First-principles data

Calculations on Chevrel-phase YMo₆S₈ (101̄1) (top layer a half layer of Y, then S) with r2SCAN yield a surface relaxation Δz of the outer Y atoms (relative to the slab center, outward positive) of -1.71 Å.

With r2SCAN, we obtain for the (100) surface of half-Heusler HfRhSb [F-43m] (ending in half a plane of Rh over HfSb) a surface relaxation Δz of the outer Rh atoms (relative to the slab center, outward positive) of -0.34 Å.

With r2SCAN, we obtain for anti-CdI2-type dititanium monoxide (101̄0) (top layer a half layer of O, then Ti) a surface relaxation Δz of the outer O atoms (relative to the slab center, outward positive) of -0.15 Å.

Calculations on the (0001) surface of CaC6 [R-3m] (ending in half a plane of Ca over 6 C) with r2SCAN yield a surface relaxation Δz of the outer Ca atoms (relative to the slab center, outward positive) of -0.03 Å.

With r2SCAN+rVV10, we obtain for In₆Se₇ (100) [P2₁/m, no. 11] (top layer InSe, then Se) a surface relaxation Δz of the outer Se atoms (relative to the slab center, outward positive) of 0.38 Å and a surface relaxation Δz of the outer In atoms (relative to the slab center, outward positive) of 0.02 Å.

Calculations on K₂In₂B₂P₄O₁₆(OH)₂ (120) [P1̄, no. 2] (top layer O, then O and O) with r2SCAN yield a surface relaxation Δz of the outer O atoms (relative to the slab center, outward positive) of -0.29 Å.

Calculations on the (010) surface of La5Rh4 [Pnma] (ending in Rh over La) with r2SCAN yield a surface relaxation Δz of the outer Rh atoms (relative to the slab center, outward positive) of -0.50 Å.

With r2SCAN+U+rVV10, we obtain for the (001) surface of α-VO(SO4) [P4/n] (ending in O over 4 O) a surface relaxation Δz of the outer O atoms (relative to the slab center, outward positive) of 0.06 Å.

With r2SCAN, we obtain for the (101) surface of CaRu2As2 [I4/mmm] (ending in half a plane of Ca over Ru) a surface relaxation Δz of the outer Ca atoms (relative to the slab center, outward positive) of -0.30 Å.

With r2SCAN+rVV10, we obtain for Ag₂SiTe₃ (100) [P2₁/c, no. 14] (top layer AgTe, then Ag) a surface relaxation Δz of the outer Te atoms (relative to the slab center, outward positive) of -0.13 Å and a surface relaxation Δz of the outer Ag atoms (relative to the slab center, outward positive) of -1.16 Å.

With r2SCAN, we obtain for Li₄Ce₃Ge₄ (011) [Immm, no. 71] (top layer LiCe, then Ge) a surface relaxation Δz of the outer Li atoms (relative to the slab center, outward positive) of 0.10 Å and a surface relaxation Δz of the outer Ce atoms (relative to the slab center, outward positive) of -0.18 Å.

With r2SCAN, we obtain for marcasite lithium superoxide (101) [Pnnm, no. 58] (top layer O, then Li) a surface relaxation Δz of the outer O atoms (relative to the slab center, outward positive) of -0.02 Å.

With r2SCAN+U, we obtain for the (110) surface of RbMnO2 [P-1] (ending in Rb over Rb and Rb) a surface relaxation Δz of the outer Rb atoms (relative to the slab center, outward positive) of 0.17 Å.

With r2SCAN, we obtain for BaPd (110) [Cmcm, no. 63] (top layer Ba, then Pd) a surface relaxation Δz of the outer Ba atoms (relative to the slab center, outward positive) of -0.10 Å.

Calculations on the (001) surface of MnCo4Ge6 [I-42m] (ending in 2 Ge over 2 Co) with r2SCAN yield a surface relaxation Δz of the outer Ge atoms (relative to the slab center, outward positive) of 0.14 Å.

With r2SCAN, we obtain for Y₄In₂O (010) [P2₁/m, no. 11] (top layer a half layer of Y, then Y₂In₂O) a surface relaxation Δz of the outer Y atoms (relative to the slab center, outward positive) of -0.27 Å.

Calculations on the (100) surface of Y6Ag5Au [Cmmm] (ending in Y6Ag5Au over Y6Ag5Au) with r2SCAN yield a surface relaxation Δz of the outer Y atoms (relative to the slab center, outward positive) of 0.01 Å and a surface relaxation Δz of the outer Au atoms (relative to the slab center, outward positive) of -0.33 Å.

With r2SCAN, we obtain for the (11-20) surface of rhombohedral BaTiO3 [R3m] (ending in half a plane of O over BaTiO) a surface relaxation Δz of the outer O atoms (relative to the slab center, outward positive) of -0.24 Å.

With r2SCAN, we obtain for RhSn₂ (100) [I4/mcm, no. 140] (top layer Sn, then Rh) a surface relaxation Δz of the outer Sn atoms (relative to the slab center, outward positive) of 0.01 Å.

With r2SCAN, we obtain for K2NiF4-type dicalcium germanate (001) (top layer O, then Ca) a surface relaxation Δz of the outer O atoms (relative to the slab center, outward positive) of 0.00 Å.

Calculations on the (10-11) surface of Ti6GaN [R-3] (ending in half a plane of Ga over Ti) with r2SCAN yield a surface relaxation Δz of the outer Ga atoms (relative to the slab center, outward positive) of -0.27 Å.

Calculations on Ba₃Si₄P₆ (011) [P2₁/m, no. 11] (top layer 2 Ba, then Si) with r2SCAN yield a surface relaxation Δz of the outer Ba atoms (relative to the slab center, outward positive) of -0.65 Å.

With r2SCAN, we obtain for the (001) surface of ZrMoO5 [C2/c] (ending in half a plane of Zr over O) a surface relaxation Δz of the outer Zr atoms (relative to the slab center, outward positive) of -1.65 Å.

With r2SCAN, we obtain for the (100) surface of Nd2Ni2In [P4/mbm] (ending in Nd over Ni) a surface relaxation Δz of the outer Nd atoms (relative to the slab center, outward positive) of -0.09 Å.